Calculated properties

DFT-r2SCAN run on Cu2CoSiS4 in I-42m finished: energy offset ΔE to the next same-spin valence band = 0.41 eV
DFT-r2SCAN run on CaMn2P2 in I4/mmm finished: energy offset ΔE to the next same-spin valence band = 0.30 eV
r2SCAN+U run on monoclinic K3Sr2UO6 in C2/m finished: energy offset ΔE to the next same-spin valence band = 1.54 eV, energy separation between the spin-up and spin-down valence-band maxima = 1.48 eV
DFT-r2SCAN run on trigonal Ac3CuGa2O9 in P-3m1 finished: energy offset ΔE to the next same-spin valence band = 0.25 eV
r2SCAN+U run on cubic scandium chromite in P213 finished: energy offset ΔE to the next same-spin valence band = 0.00 eV
r2SCAN+U+rVV10 run on rhombohedral Mg3NiCl8 in R-3m finished: energy offset ΔE to the next same-spin valence band = 0.15 eV
DFT-r2SCAN run on Rb3Pu(PO4)2 in C2/m finished: energy offset ΔE to the next same-spin valence band = 0.15 eV, energy separation between the spin-up and spin-down valence-band maxima = 2.73 eV
r2SCAN+rVV10 run on monoclinic C10H11Cl5N2Re in P21/m finished: energy offset ΔE to the next same-spin valence band = 0.00 eV
DFT-r2SCAN run on triclinic Yb2Te2S2O13 in P-1 finished: energy offset ΔE to the next same-spin valence band = 0.02 eV
r2SCAN+rVV10 run on monoclinic Rb3NaNp2Te6 in C2/m finished: energy offset ΔE to the next same-spin valence band = 0.00 eV
DFT-r2SCAN run on cubic CoAl2S4 in Fd-3m finished: energy offset ΔE to the next same-spin valence band = 0.20 eV
r2SCAN+U run on Sr2CoMoO6 in P-1 finished: energy offset ΔE to the next same-spin valence band = 0.02 eV
DFT-r2SCAN run on BiMgIrO6 in P-31c finished: energy offset ΔE to the next same-spin valence band = 0.05 eV
r2SCAN+U run on magnetoplumbite-type SrGa3Cr9O19 finished: energy offset ΔE to the next same-spin valence band = 0.00 eV
r2SCAN+rVV10 run on monoclinic Na3Mg2UTe6 in C2/m finished: energy offset ΔE to the next same-spin valence band = 0.07 eV
DFT-r2SCAN run on monoclinic SrCa3IrO6 in C2 finished: energy offset ΔE to the next same-spin valence band = 0.00 eV
r2SCAN+U run on tetragonal NiCoMnF6 in P42nm finished: energy offset ΔE to the next same-spin valence band = 0.01 eV
DFT-r2SCAN run on YGaNpO6 in P-31c finished: energy offset ΔE to the next same-spin valence band = 0.00 eV, energy separation between the spin-up and spin-down valence-band maxima = 0.55 eV
r2SCAN+rVV10 run on monoclinic LiUI4Cl2 in C2 finished: energy offset ΔE to the next same-spin valence band = 0.15 eV
r2SCAN+rVV10 run on monoclinic Tl3YPu2Se6 in C2/m finished: energy offset ΔE to the next same-spin valence band = 0.00 eV
r2SCAN+U run on monoclinic LiFeGe2O6 in C2/c finished: energy offset ΔE to the next same-spin valence band = 0.09 eV
DFT-r2SCAN run on Ag2Cr3TaS8 in R-3m finished: energy offset ΔE to the next same-spin valence band = 0.20 eV
r2SCAN+U run on BaNiP2O7 in P-1 finished: energy offset ΔE to the next same-spin valence band = 0.00 eV
DFT-r2SCAN run on monoclinic Na2ThPuN4 in P2/m finished: energy offset ΔE to the next same-spin valence band = 0.31 eV
r2SCAN+U+rVV10 run on rhombohedral KTlV2Br8 in R-3 finished: energy offset ΔE to the next same-spin valence band = 0.00 eV
r2SCAN+rVV10 run on rhombohedral K3Tm3NpS8 in R-3m finished: energy offset ΔE to the next same-spin valence band = 0.02 eV
r2SCAN+U run on orthorhombic manganese dioxide in Pbcn finished: energy offset ΔE to the next same-spin valence band = 0.47 eV
DFT-r2SCAN run on Na6CuCl8 in I4/mmm finished: energy offset ΔE to the next same-spin valence band = 0.39 eV
DFT-r2SCAN run on trigonal CsRe(PO4)2 in P-3 finished: energy offset ΔE to the next same-spin valence band = 0.06 eV
r2SCAN+U run on tetragonal Sr2BiCoO6 in I4/m finished: energy offset ΔE to the next same-spin valence band = 0.21 eV
DFT-r2SCAN run on Tb3CoGaS7 in P63 finished: energy offset ΔE to the next same-spin valence band = 0.01 eV